Computed values

1. K2UTiS6 (Cm): r2SCAN meta-GGA 3p orbital population per S atom (occupied states) 4.5, VBM-referenced center of mass of the occupied S 3p partial DOS -2.45 eV
2. Cu2Cr3NbS8 (Pmna): r2SCAN meta-GGA 3d orbital population per Cu atom (occupied states) 9.6, centre of gravity of the occupied Cu 3d states with respect to the Fermi energy -2.28 eV, 3d orbital population per Cr atom (occupied states) 4.7, centre of gravity of the occupied Cr 3d states with respect to the Fermi energy -2.64 eV, 4d orbital population per Nb atom (occupied states) 3.7, 3p orbital population per S atom (occupied states) 4.7
3. Mn4Fe8GeSi3 (R-3m): r2SCAN meta-GGA 4p orbital population per Ge atom (occupied states) 3.2, centre of gravity of the occupied Ge 4p states with respect to the Fermi energy -4.67 eV, 3p orbital population per Si atom (occupied states) 3.2, centre of gravity of the occupied Si 3p states with respect to the Fermi energy -4.64 eV
4. La2AgZn3 (Fmmm): r2SCAN meta-GGA 3d orbital population per Zn atom (occupied states) 9.9, centre of gravity of the occupied Zn 3d states with respect to the Fermi energy -7.32 eV
5. Y6VBi2 (P-62m): r²SCAN+rVV10 6p orbital population per Bi atom (occupied states) 3.9, centre of gravity of the occupied Bi 6p states with respect to the Fermi energy -2.98 eV
6. C8H9Cl2NO4 (P-1): r²SCAN+rVV10 2p orbital population per C atom (occupied states) 2.5, VBM-referenced center of mass of the occupied C 2p partial DOS -5.61 eV, 1s orbital population per H atom (occupied states) 0.6, VBM-referenced center of mass of the occupied H 1s partial DOS -6.09 eV, 2p orbital population per O atom (occupied states) 4.6, VBM-referenced center of mass of the occupied O 2p partial DOS -4.25 eV
7. AgInSn (Cm): r2SCAN meta-GGA 4d orbital population per Ag atom (occupied states) 9.7, centre of gravity of the occupied Ag 4d states with respect to the Fermi energy -5.45 eV, 5s orbital population per In atom (occupied states) 1.4, centre of gravity of the occupied In 5s states with respect to the Fermi energy -5.04 eV, 5p orbital population per In atom (occupied states) 1.9, centre of gravity of the occupied In 5p states with respect to the Fermi energy -3.63 eV
8. BaRu4P12 (Im-3): r2SCAN meta-GGA 5p orbital population per Ba atom (occupied states) 5.9, centre of gravity of the occupied Ba 5p states with respect to the Fermi energy -12.32 eV, 4d orbital population per Ru atom (occupied states) 7.5, centre of gravity of the occupied Ru 4d states with respect to the Fermi energy -1.93 eV, 3p orbital population per P atom (occupied states) 3.4, centre of gravity of the occupied P 3p states with respect to the Fermi energy -3.59 eV
9. C6H8Ag5N3O11S2 (C2/m): r²SCAN+rVV10 2p orbital population per N atom (occupied states) 3.5, VBM-referenced center of mass of the occupied N 2p partial DOS -6.74 eV, 1s orbital population per H atom (occupied states) 0.5, VBM-referenced center of mass of the occupied H 1s partial DOS -7.18 eV, 3p orbital population per S atom (occupied states) 1.3, VBM-referenced center of mass of the occupied S 3p partial DOS -7.66 eV
10. C10H18N2O6Zn2 (P21/c): r²SCAN+rVV10 2p orbital population per C atom (occupied states) 2.7, VBM-referenced center of mass of the occupied C 2p partial DOS -5.04 eV, 2p orbital population per O atom (occupied states) 4.9, VBM-referenced center of mass of the occupied O 2p partial DOS -2.93 eV
11. Sr2CrPd3As4 (P-4m2): r2SCAN meta-GGA 4p orbital population per As atom (occupied states) 3.9, centre of gravity of the occupied As 4p states with respect to the Fermi energy -3.45 eV
12. Sr2CdAs2 (Cmc21): r²SCAN+rVV10 4d orbital population per Cd atom (occupied states) 10, VBM-referenced center of mass of the occupied Cd 4d partial DOS -8.64 eV, 4s orbital population per As atom (occupied states) 1.8, VBM-referenced center of mass of the occupied As 4s partial DOS -9.93 eV, 4p orbital population per As atom (occupied states) 4.8, VBM-referenced center of mass of the occupied As 4p partial DOS -1.59 eV